DFT results

PBE+U predicts that orthorhombic Eu3Ir4Zn7 [Immm, #71] has a cell volume of 570.4 Å³ and a number of formula units Z of 2.
r²SCAN predicts that orthorhombic Ba2V2Se5 [Pnma, #62] has a conventional cell volume of 1037 Å³ and a number of atoms in the cell of 36.
r2SCAN+U predicts that orthorhombic Sr2CoO3F [Fmm2, #42] has a volume of the unit cell of 381.4 Å³ and a number of formula units Z of 4.
r2SCAN+rVV10 gives Ag2Cu2O2(SeO3) [P-1] a unit cell volume of 258.0 Å³ and a number of formula units Z of 2.
PBEsol gives orthorhombic TiTaNbAl9 [Fmm2, #42] a volume of the conventional unit cell (Z = 4) of 751.6 Å³ and a volume per atom of 15.66 Å³.
r2SCANh predicts that rhombohedral K2HfAs2O6 [R-3m, #166] has a unit cell volume (hexagonal axes) of 511.8 Å³, a number of formula units Z of 3 and a volume per atom of 15.51 Å³.
PET-OMat-S (machine-learned potential) gives spinel MgTi2O4 a unit cell volume (56 atoms) of 625.2 Å³.
r²SCAN predicts that tetragonal CaPbO2S [P4mm, #99] has a unit cell volume of 93.76 Å³, a number of atoms in the cell of 5 and a volume per atom of 18.75 Å³.
HISS predicts that orthorhombic Cs2HgBr [Cmcm, #63] has a unit cell volume (Z = 4) of 832.6 Å³ and a volume per atom of 52.03 Å³.
SevenNet-l3i5 (machine-learned potential) predicts that tetragonal KNaTa2O6 [P4/mmm, #123] has a cell volume V of 128.6 Å³, a number of formula units Z of 1 and a volume per atom of 12.86 Å³.
HSE06 gives K2SiP2 [Ibam] a unit-cell volume of 545.6 Å³, a number of atoms in the cell of 20 and a volume per atom of 27.28 Å³.
PBEsol gives ZrVSe4 [Pc] a unit cell volume of 254.6 Å³ and a number of atoms in the cell of 12.
PBEsol predicts that orthorhombic NiAg3 [Pmmm, #47] has a unit cell volume (Z = 1) of 60.24 Å³.
LDA gives monoclinic ordered In0.5Ga0.5S0.25Se0.75 [Pm, #6] a unit cell volume (8 atoms) of 200.7 Å³ and a volume per atom of 25.09 Å³.
r²SCAN predicts that V8CrTa [C2/m] has a conventional cell volume (20 atoms) of 270.8 Å³ and a volume per atom of 13.54 Å³.
PBE+D3 gives rock salt cadmium(II) selenide a unit cell volume (8 atoms) of 182.0 Å³.
HSE06 predicts that Cu2SnS2Se [Imm2] has a conventional cell volume (Z = 2) of 257.0 Å³ and a volume per atom of 21.42 Å³.
PET-OMat-S (machine-learned potential) gives MgRh2In [P4/mmm] a volume of the conventional unit cell (4 atoms) of 64.25 Å³.
MACE-MPA-0 (machine-learned potential) gives orthorhombic Ca8Mg5Zn [Cmmm, #65] a volume of the unit cell of 900.5 Å³ and a number of formula units Z of 2.
PBE+D3(BJ) gives Li2Ag4O3 [P-3m1] a cell volume (Z = 1) of 112.3 Å³.
r2SCAN+U+rVV10 predicts that cubic Cs2HgMnCl6 [Fm-3m, #225] has a unit-cell volume of 1111 Å³ and a number of formula units Z of 4.
r²SCAN gives tetragonal CaRe4Al8 [I4/mmm, #139] a volume of the unit cell (26 atoms) of 424.1 Å³.
PBE+U predicts that hexagonal GdCo3Ge2 [P-62m, #189] has a unit cell volume (18 atoms) of 270.7 Å³ and a volume per atom of 15.04 Å³.
r²SCAN gives tetragonal RbCuC2 [P4/mmm, #123] a conventional cell volume (4 atoms) of 99.48 Å³.